Computed values

InSb3S6 (Cmc21), two-dimensional structure, 2-layer | HSE06+D3 | cleavage energy E_cl 0.28 J/m2
H2CoO2 (P-3m1), sheet, 2 layers | rev-vdW-DF2 | cleavage energy E_cl 0.55 J/m2
SbAsO3 (P21/c), sheet, 2 layers | MACE-MPA-0+D3(BJ) (machine-learned potential) | cleavage energy E_cl 0.53 J/m2
SrCdAsI (R-3m), two-dimensional structure, 1 layer thick | PET-OMat-S+D3(BJ) (machine-learned potential) | cleavage energy E_cl 0.21 J/m2
NdBr3 (Cmcm), sheet, 2 layers | PET-OMat-S+D3(BJ) (machine-learned potential) | cleavage energy E_cl 0.26 J/m2
InRhBr6 (C2), sheet, 2 layers | r2SCAN+D3(BJ) | cleavage energy E_cl 0.21 J/m2
TaSeTe (P3m1), two-dimensional structure, 1 layer thick | rVV10 | cleavage energy E_cl 0.48 J/m2
Pt5Se9Te (Cm), two-dimensional structure, 1 layer thick | r2SCAN+D3(BJ) | cleavage energy E_cl 0.43 J/m2
AsSeCl (P63mc), two-dimensional structure, 1 layer thick | rVV10 | cleavage energy E_cl 0.39 J/m2
Sn2PtSe6 (R-3), two-dimensional structure, 2-layer | DFT-LDA | cleavage energy E_cl 0.22 J/m2
HfTa2Te6 (C2/m), two-dimensional structure, 1 layer thick | rVV10 | cleavage energy E_cl 0.48 J/m2
NiTeS (P3m1), two-dimensional structure, 4-layer | r2SCAN+D3(BJ) | cleavage energy E_cl 0.81 J/m2
TiSn4Se10 (C2/m), two-dimensional structure, 2-layer | r2SCAN+D3(BJ) | cleavage energy E_cl 0.32 J/m2
ScBi2SbSe6 (Cm), sheet, 2 layers | PET-MAD-S 1.6+D3(BJ) (machine-learned potential) | cleavage energy E_cl 0.35 J/m2
HfZrS2Te2 (P2/m), two-dimensional structure, 1 layer thick | rVV10 | cleavage energy E_cl 0.40 J/m2
AlSe (P63mc), two-dimensional structure, 4-layer | PET-MAD-S 1.6+D3(BJ) (machine-learned potential) | cleavage energy E_cl 0.27 J/m2
PdNb2S4Se2 (C2/m), two-dimensional structure, 2-layer | r2SCAN+D3(BJ)-ATM | cleavage energy E_cl 0.34 J/m2
AuInTe2 (Pccm), two-dimensional structure, 4-layer | r2SCAN+rVV10 | cleavage energy E_cl 0.34 J/m2
Sb2AsS2 (C2/m), sheet, 3 layers | rVV10 | cleavage energy E_cl 0.61 J/m2
ZrSnSe4 (Imm2), two-dimensional structure, 1 layer thick | DFT-LDA | cleavage energy E_cl 0.25 J/m2
Sn3O4 (P21/c), sheet, 2 layers | rev-vdW-DF2 | cleavage energy E_cl 0.32 J/m2
NiCuS4 (C2/c), two-dimensional structure, 1 layer thick | r2SCAN+rVV10 | cleavage energy E_cl 0.31 J/m2
Ga2Te5 (Cmc21), sheet, 2 layers | r2SCAN+D3(BJ) | cleavage energy E_cl 0.31 J/m2
HfZrVS6 (R3), sheet, 1 layer | r2SCAN+D3(BJ) | cleavage energy E_cl 0.37 J/m2